Computed values

triclinic C₃₄H₂₂N₂S₆ (P-1, #2) by r²SCAN+rVV10 => C–H nearest-neighbor distance 1.08 angstrom, C–N nearest-neighbor distance 1.36 angstrom, shortest C–C bond length 1.37 angstrom, C–S nearest-neighbor distance 1.64 angstrom
PtAsS (Pca21) by r²SCAN => imaginary part of the interband dielectric function at 0.5 eV 63, imaginary part of the interband dielectric function at 0.75 eV 33, imaginary part of the interband dielectric function at 1 eV 12, imaginary part of the interband dielectric function at 1.25 eV 17, imaginary part of the interband dielectric function at 1.5 eV 12, imaginary part of the interband dielectric function at 2 eV 7.7
cubic HoHO (F-43m, #216) by r²SCAN (remark: without LO-TO splitting) => maximum zone-center phonon frequency (no LO-TO splitting) 1119 1/cm
amorphous Nb₂₈.₅₇O₇₁.₄₃ (at.%), H at the O position (H_O) by HSE06 (remark: this method failed its lab check; a learned potential made the glass; the carrier often lies away from the defect) => standard deviation of the (+1/-1) trap level above E_V among sites 0.17 eV
rhombohedral ordered Mg₀.₅Hg₀.₅F₃ (R-3, #148) by r²SCAN shifted to the HSE06 gap => computed blueshift of the absorption onset from the bandgap 0.53 eV, direct absorption edge (α = 10 μm⁻¹) 3.08 eV, direct absorption coefficient at 589 nm 0.00 per μm, ideal solar cell efficiency for a 0.5 μm thick absorber with direct absorption only 4.1 %
tetragonal NaPuMoO₄(SO₄) (I-4, #82) by r²SCAN shifted to the HSE06 gap => direct absorption edge (α = 1 μm⁻¹) 2.95 eV, computed blueshift of the absorption onset from the bandgap 0.16 eV, direct absorption edge (α = 10 μm⁻¹) 3.86 eV, direct absorption coefficient at 589 nm 0.00 per μm, ideal solar cell efficiency for a 0.5 μm thick absorber with direct absorption only 4.2 %
double perovskite Ba2MnWO6 (Fm-3m) by r²SCANh => computed smallest direct band-gap energy E_g,dir 2.77 eV, bandgap calculated with spin–orbit coupling (SOC) 2.76 eV, D_calc 7.36 g/cc, decomposition energy (negative if stable) -60 meV/atom
tetragonal BeCN₂ (I-4m2, #119), S at the N position (S_N), in equilibrium with the host's decomposition products by r²SCAN with HSE06 band edges => formation energy (E_F = E_g/2) 3.04 eV
orthorhombic zirconium cobalt phosphide ZrCoP (Pnma, #62) by r²SCAN => root-mean-square displacement of Zr along one axis at 298 K 0.055 angstrom, root-mean-square displacement of Co along one axis at 298 K 0.064 angstrom, root-mean-square displacement of P along one axis at 298 K 0.061 angstrom
tetragonal CaYMg₂ intermetallic (P4/mmm, #123) by r²SCAN => V_zz(Ca) -0.88 ×10²¹ V/m², Ca quadrupolar asymmetry parameter η_Q 0.00, magnitude of the Ca quadrupole coupling constant 0.873 MHz, highest Ca NQR frequency 0.187 MHz, V_zz(Y) 3.69 ×10²¹ V/m², Y quadrupolar asymmetry parameter η_Q 0.00
orthorhombic Mg₃(BO₃)₂ (Pnnm, #58), absolute temperature 300 K by r²SCAN => percentage ratio of third-order to harmonic forces under classical thermal sampling 13, percentage of the inverse lifetime of heat-carrying phonons due to four-phonon collisions 5, percentage contribution of tunneling to thermal conductivity 4
Pu2C3-type Th₂C₃ by r²SCAN => imaginary part of the interband dielectric function at 3 eV 8.6, imaginary part of the interband dielectric function at 5 eV 8.9
rhombohedral Ti₇Co₆ intermetallic (R-3m, #166) by r²SCAN => elastic shear modulus 64.3 GPa, modulus of elasticity 170 GPa, Poisson's ratio 0.32, D_calc 6.65 g/cc, modulus of hydrostatic compression 161 GPa, universal anisotropy 0.82
ScZr2Ir2 (Cmcm) by r²SCAN => C11 232 GPa, C12 128 GPa, C13 115 GPa, C22 246 GPa, C23 107 GPa, C33 234 GPa
monoclinic TaNb₂Se₆H₃ (Cm, #8) by rVV10 => computed energy band gap 1.33 eV
triclinic C₉H₁₀N₆O₉Zn (P-1, #2) by r²SCAN+rVV10 => ΔE_hull 418 meV/atom, atomisation energy per atom 4.62 eV per atom, D_calc 1.99 g/cc